Simulation summary

At the HSE06 level, CoFe₆Mn₂ [#148] (remark: doubtful) shows an energy of mixing from Fe2Co and Fe2Mn in the P-3m1 structure of 7.582 meV/atom.